At the a fit to the RPA's screening (on r²SCAN's bands) level, CdSiAsP in I212121 shows a range-separation parameter of the model dielectric function of 1.22 Å⁻¹.